Simulation summary

orthorhombic BeMgSe5Zn3 in Imm2
functional: PBEsol
conventional cell volume (Z = 2): 438.7 Å³